We ran r²SCAN on RuAl3Ge2 (space group Pbcn) and found that its net magnetic moment is 0.00 μB/formula unit.
We ran r²SCAN on HgS₂O₇ (space group P-1, no. 2) and found that its net magnetic moment is 0.00 μB/formula unit.
When Sr₂MgReO₆ (space group Fm-3m, no. 225) is calculated with WC (remark: another spin order may be lower), the net magnetic moment is 0.89 μB/formula unit.
We ran r²SCAN on hexaiododisilane (space group R-3, no. 148) and found that its net magnetic moment is 0.00 μB/formula unit.
We ran PBE+U on NaCu₂VF₇ (space group C2/m, no. 12) and found that its net magnetic moment is 0.00 μB/formula unit.
We ran r²SCAN on Ti₃Fe₂RuGe₃ (space group Amm2, no. 38) and found that its net magnetic moment is 0.00 μB/formula unit.
When NaPrRuH₆ (space group P4/nmm, no. 129) is calculated with HSE (remark: another spin order may be lower), the net magnetic moment is 2.00 μB/formula unit.
When AgMg₂AlTe₄ (space group I-4, no. 82) is calculated with r²SCAN+rVV10, the net magnetic moment is 0.00 μB/formula unit.
We ran r²SCAN on Mn₂VGa₃ (space group P4/mmm, no. 123) and found that its net magnetic moment is 0.00 μB/formula unit.
We ran r²SCAN on Li₂RuSi (space group R-3m, no. 166) and found that its net magnetic moment is 0.00 μB/formula unit.
We ran r²SCAN on Ca₂PtGeP₄ (space group Cmmm, no. 65) and found that its net magnetic moment is 0.00 μB/formula unit.
When Fe₃Pd₄Ni (space group I4/mmm, no. 139) is calculated with BEEF-vdW (remark: another spin order may be lower), the net magnetic moment is 10.98 μB/formula unit.
When KAg₂SbS₄ (space group I-42m, no. 121) is calculated with r²SCAN, the net magnetic moment is 0.00 μB/formula unit.
We ran r²SCAN on CoPdP (space group Pnma, no. 62) and found that its net magnetic moment is 0.00 μB/formula unit.
We ran r²SCAN+rVV10 on CuNi₂Te₂ (space group Pmm2, no. 25) and found that its net magnetic moment is 0.00 μB/formula unit.
We ran HSE on kagome metal CsTi₃Bi₅ and found that its net magnetic moment is 0.30 μB/formula unit.
When NiCoIn (space group P6₃/mmc, no. 194) is calculated with GGA-PBEsol (remark: another spin order may be lower), the net magnetic moment is 0.58 μB/formula unit.
When FePt₃ (space group I4/mmm, no. 139) is calculated with r²SCAN, the net magnetic moment is 4.30 μB/formula unit.
We ran BEEF-vdW on Mo₂V₂FeCoGa₂ (space group P-4m2, no. 115) (remark: another spin order may be lower) and found that its net magnetic moment is 2.97 μB/formula unit.
When manganese orthovanadate (space group R-3m, no. 166) is calculated with r²SCAN+U, the net magnetic moment is 5.00 μB/formula unit.
We ran GGA-PBE on CrTi₂O₆ (space group P4₂/mnm, no. 136) and found that its net magnetic moment is 2.00 μB/formula unit.
We ran r²SCAN on La₂N (space group R-3m, no. 166) and found that its net magnetic moment is 0.77 μB/formula unit.
We ran r²SCAN on YMgHg₂ (space group Fm-3m, no. 225) and found that its net magnetic moment is 0.00 μB/formula unit.
We ran r²SCAN on La₅B₂N₆ (space group C2/m, no. 12) and found that its net magnetic moment is 0.00 μB/formula unit.